Simulation summary

hexagonal VTa2N3 in P-6m2 by DFT-PBEsol -> unit cell volume 59.66 Å³, number of formula units Z 1, volume per atom 9.944 Å³
Pb2FeTaO6 in P4/mmm by DFT-PBEsol -> unit cell volume 125.4 Å³, number of formula units Z 1
tetragonal Co2GdKO6 in P4/mmm by DFT-PBEsol -> unit cell volume 104.8 Å³, number of formula units Z 1
trigonal MnCu4Te4 in P-3m1 by DFT-r2SCAN -> unit cell volume (Z = 1) 206.5 Å³
orthorhombic Ir6Hf3Sc2Y in Immm by SG4 -> unit cell volume 410.3 Å³, number of atoms in the cell 24, volume per atom 17.09 Å³
tetragonal Ga2ZnPtBa in I-4m2 by vdW-DF2 -> unit cell volume 251.4 Å³, number of atoms in the cell 10
TaAu4 in I4/m by DFT-PBEsol -> unit cell volume (Z = 2) 169.1 Å³
monoclinic Y3Ca4S8 in C2/m by DFT-r2SCAN -> unit cell volume (Z = 2) 701.1 Å³
trigonal SnInCsF6 in P312 by SevenNet-l3i5 (machine-learned potential) -> unit cell volume (Z = 1) 216.1 Å³
O1-NiO2 in P-3m1 by r2SCAN+U+rVV10 -> unit cell volume 28.89 Å³, number of formula units Z 1, volume per atom 9.630 Å³
orthorhombic Sn7Ni6Hf7 in Amm2 by DFT-PBE -> unit cell volume (Z = 2) 778.8 Å³
tetragonal ZnNa2 in I4/mcm by DFT (LDA) (remark: doubtful: it relaxed to a cell whose proportions differ from the given one's by over 8%) -> unit cell volume (Z = 4) 279.1 Å³, volume per atom 23.26 Å³
PaOI3 in C2/m by r2SCAN+rVV10 -> unit cell volume (Z = 4) 732.2 Å³, volume per atom 36.61 Å³
Ba3MgO4 in Pm-3m by rigid-ion Morse (force field) -> unit cell volume 151.1 Å³, number of atoms in the cell 8
tetragonal U2PN2 in I4/mmm by DFT-HSE06 -> unit cell volume 153.3 Å³, number of atoms in the cell 10
ScV3ZnO8 in Cc by PBE+U -> unit cell volume 595.9 Å³, number of atoms in the cell 52, volume per atom 11.46 Å³
rock-salt InP in Fm-3m by DFT-HSE06 -> unit cell volume 164.8 Å³, number of atoms in the cell 8
Pt in Im-3m by DFT-r2SCAN -> unit cell volume 31.04 Å³, number of atoms in the cell 2
trigonal AlGaNAs in P3m1 by DFT-PBEsol -> unit cell volume 65.90 Å³, number of atoms in the cell 4
Sm-type Li by PET-OMat-S (machine-learned potential) -> unit cell volume (hexagonal axes) 180.2 Å³, number of atoms in the cell 9
BaSrIn in F-43m by DFT-r2SCAN -> unit cell volume 568.9 Å³, number of atoms in the cell 12
monoclinic HgBa2O2Cl2 in C2/m by SevenNet-l3i5 (machine-learned potential) -> unit cell volume 365.5 Å³, number of atoms in the cell 14
D019 SnNi3 by DFT-r2SCAN -> unit cell volume 100.2 Å³, number of atoms in the cell 8
triclinic Cd4Te4O14 in P-1 by DFT-r2SCAN -> unit cell volume (Z = 2) 596.2 Å³, volume per atom 13.55 Å³
Ta4CN3 in P-6m2 by DFT-r2SCAN -> unit cell volume 87.43 Å³, number of atoms in the cell 8
tetragonal WMo in P4/mmm by DFT-PBEsol -> unit cell volume (2 atoms) 31.69 Å³, volume per atom 15.85 Å³
orthorhombic Fe9F31 in Amm2 by r2SCAN+U -> unit cell volume (80 atoms) 1120 Å³, volume per atom 14.00 Å³
trigonal Ge2S3Se in P3m1 by PBE+D3(BJ) -> unit cell volume 119.9 Å³, number of formula units Z 1
monoclinic Ca3C2H2(CN2) in Cm by r2SCAN+rVV10 -> unit cell volume 288.6 Å³, number of atoms in the cell 20, volume per atom 14.43 Å³
monoclinic AlIn3N3As in Cm by DFT-PBEsol -> unit cell volume 264.8 Å³, number of atoms in the cell 16
KCrS2O8 in P-3 by MACE-MPA-0 (machine-learned potential) -> unit cell volume 171.4 Å³, number of atoms in the cell 12
rhombohedral Ca3SiN3 in R-3 by DFT-HSE06 -> unit cell volume (hexagonal axes, 42 atoms) 646.6 Å³